- Ta3Fe (P4/mmm, No. 123): r2SCAN 5d orbital population per Ta atom (occupied states) 4.0, centroid of the occupied Ta 5d PDOS (E_F = 0) -2.22 eV, 3d orbital population per Fe atom (occupied states) 6.8, centroid of the occupied Fe 3d PDOS (E_F = 0) -2.16 eV
- TiIrGa2 (Cmcm, No. 63): r2SCAN 4p orbital population per Ga atom (occupied states) 2.3, centroid of the occupied Ga 4p PDOS (E_F = 0) -3.75 eV
- Sc4CBr4Cl (C2/m, No. 12): r²SCAN+rVV10 3d orbital population per Sc atom (occupied states) 1.8, centroid of the occupied Sc 3d PDOS (E_F = 0) -2.87 eV, 2p orbital population per C atom (occupied states) 3.5, centroid of the occupied C 2p PDOS (E_F = 0) -3.03 eV, 4p orbital population per Br atom (occupied states) 5.3, centroid of the occupied Br 4p PDOS (E_F = 0) -5.62 eV
- La2Pd3Sn2 (C2/m, No. 12): r2SCAN 5s orbital population per Sn atom (occupied states) 1.4, centroid of the occupied Sn 5s PDOS (E_F = 0) -7.47 eV, 5p orbital population per Sn atom (occupied states) 2.7, centroid of the occupied Sn 5p PDOS (E_F = 0) -2.49 eV
- Mg3AuZn8 (R3m): r2SCAN 5d orbital population per Au atom (occupied states) 9.8, centroid of the occupied Au 5d PDOS (E_F = 0) -5.05 eV, 3d orbital population per Zn atom (occupied states) 10, centroid of the occupied Zn 3d PDOS (E_F = 0) -8.14 eV
- Hf4MnCo3 (Pmmm, No. 47): r2SCAN 5d orbital population per Hf atom (occupied states) 3.2, centroid of the occupied Hf 5d PDOS (E_F = 0) -2.38 eV, 3d orbital population per Mn atom (occupied states) 6.0, centroid of the occupied Mn 3d PDOS (E_F = 0) -1.11 eV, 3d orbital population per Co atom (occupied states) 7.8, centroid of the occupied Co 3d PDOS (E_F = 0) -2.32 eV
- TaMnNiPt (Pmmm, No. 47): r2SCAN 5d orbital population per Pt atom (occupied states) 8.9, centroid of the occupied Pt 5d PDOS (E_F = 0) -4.65 eV
- LaYNiPt (Amm2, No. 38): r2SCAN 5d orbital population per La atom (occupied states) 2.4, centroid of the occupied La 5d PDOS (E_F = 0) -2.32 eV, 4f orbital population per La atom (occupied states) 0.2, centroid of the occupied La 4f PDOS (E_F = 0) -1.86 eV, 4d orbital population per Y atom (occupied states) 1.9, centroid of the occupied Y 4d PDOS (E_F = 0) -2.37 eV
- CsHg2InCl8 (P-1): r²SCAN+rVV10 5p orbital population per In atom (occupied states) 1.4, 3p orbital population per Cl atom (occupied states) 5.5, band center ε_3p − E_VBM of occupied Cl states -1.48 eV
- ThRhGa (P-62m, No. 189): r2SCAN 6d orbital population per Th atom (occupied states) 2.7, centroid of the occupied Th 6d PDOS (E_F = 0) -2.64 eV, 5f orbital population per Th atom (occupied states) 0.6, centroid of the occupied Th 5f PDOS (E_F = 0) -1.87 eV, 4d orbital population per Rh atom (occupied states) 8.2, centroid of the occupied Rh 4d PDOS (E_F = 0) -2.80 eV
- CsCuBr3 (C2221): r²SCAN+U+rVV10 5p orbital population per Cs atom (occupied states) 6.0, band center ε_5p − E_VBM of occupied Cs states -6.71 eV, 3d orbital population per Cu atom (occupied states) 9.5, band center ε_3d − E_VBM of occupied Cu states -3.23 eV, 4p orbital population per Br atom (occupied states) 5.5, band center ε_4p − E_VBM of occupied Br states -1.65 eV
- Rb3Hg2Br5Cl2 (I4/mmm, No. 139): r²SCAN+rVV10 3p orbital population per Cl atom (occupied states) 5.7, band center ε_3p − E_VBM of occupied Cl states -1.90 eV
- Sc2MgZn3 (P-3m1): r2SCAN 3d orbital population per Sc atom (occupied states) 2.3, centroid of the occupied Sc 3d PDOS (E_F = 0) -1.59 eV, 3d orbital population per Zn atom (occupied states) 9.9, centroid of the occupied Zn 3d PDOS (E_F = 0) -7.37 eV
- Rb2CeAcSe4 (P2/m, No. 10): r²SCAN+rVV10 4p orbital population per Rb atom (occupied states) 6.0, band center ε_4p − E_VBM of occupied Rb states -11.48 eV, 5d orbital population per Ce atom (occupied states) 1.7, 4f orbital population per Ce atom (occupied states) 1.2, band center ε_4f − E_VBM of occupied Ce states -0.20 eV, 6d orbital population per Ac atom (occupied states) 1.8
- Na4MnN3 (C2/c, No. 15): r2SCAN 3d orbital population per Mn atom (occupied states) 5.2, band center ε_3d − E_VBM of occupied Mn states -2.87 eV, 2p orbital population per N atom (occupied states) 4.3, band center ε_2p − E_VBM of occupied N states -2.27 eV
- AgAu4Zn3 (P4/mmm, No. 123): r2SCAN 4d orbital population per Ag atom (occupied states) 9.9, centroid of the occupied Ag 4d PDOS (E_F = 0) -4.89 eV, 5d orbital population per Au atom (occupied states) 9.8, centroid of the occupied Au 5d PDOS (E_F = 0) -4.93 eV, 3d orbital population per Zn atom (occupied states) 10, centroid of the occupied Zn 3d PDOS (E_F = 0) -7.84 eV
- YbOsO3 (Cmcm, No. 63): r2SCAN 5d orbital population per Yb atom (occupied states) 1.1, centroid of the occupied Yb 5d PDOS (E_F = 0) -5.63 eV, 4f orbital population per Yb atom (occupied states) 13.4, centroid of the occupied Yb 4f PDOS (E_F = 0) -1.14 eV, 5d orbital population per Os atom (occupied states) 5.9, centroid of the occupied Os 5d PDOS (E_F = 0) -3.49 eV
- CeYO2S (P3m1): r2SCAN 2p orbital population per O atom (occupied states) 4.8, band center ε_2p − E_VBM of occupied O states -4.93 eV, 3p orbital population per S atom (occupied states) 4.8, band center ε_3p − E_VBM of occupied S states -3.89 eV
- C12H12Cl4N2O2U (P-1, No. 2): r²SCAN+rVV10 3p orbital population per Cl atom (occupied states) 5.5, band center ε_3p − E_VBM of occupied Cl states -1.12 eV
- Sc2MnZn6 (P-3m1, No. 164): r2SCAN 3d orbital population per Sc atom (occupied states) 2.1, centroid of the occupied Sc 3d PDOS (E_F = 0) -1.51 eV, 3d orbital population per Mn atom (occupied states) 5.7, centroid of the occupied Mn 3d PDOS (E_F = 0) -2.95 eV, 3d orbital population per Zn atom (occupied states) 10, centroid of the occupied Zn 3d PDOS (E_F = 0) -7.52 eV
- BaPdZn (P6_3/mmc, No. 194): r2SCAN 5p orbital population per Ba atom (occupied states) 6.0, centroid of the occupied Ba 5p PDOS (E_F = 0) -14.01 eV, 4d orbital population per Pd atom (occupied states) 9.7, centroid of the occupied Pd 4d PDOS (E_F = 0) -2.93 eV, 3d orbital population per Zn atom (occupied states) 10, centroid of the occupied Zn 3d PDOS (E_F = 0) -7.52 eV
- Pr6N3S4Cl (Pnma, No. 62): r2SCAN 3p orbital population per Cl atom (occupied states) 5.4, band center ε_3p − E_VBM of occupied Cl states -5.08 eV
- Rb2U3SnS8 (R3m, No. 160): r²SCAN+rVV10 4p orbital population per Rb atom (occupied states) 6.0, band center ε_4p − E_VBM of occupied Rb states -11.26 eV, 6d orbital population per U atom (occupied states) 2.3, 5f orbital population per U atom (occupied states) 2.9, band center ε_5f − E_VBM of occupied U states -0.97 eV, 5s orbital population per Sn atom (occupied states) 1.8
- Ba2LaPt4Sn3 (P-4m2, No. 115): r2SCAN 5p orbital population per Ba atom (occupied states) 5.9, centroid of the occupied Ba 5p PDOS (E_F = 0) -13.70 eV, 5d orbital population per La atom (occupied states) 2.3, centroid of the occupied La 5d PDOS (E_F = 0) -2.97 eV, 4f orbital population per La atom (occupied states) 0.2, centroid of the occupied La 4f PDOS (E_F = 0) -2.43 eV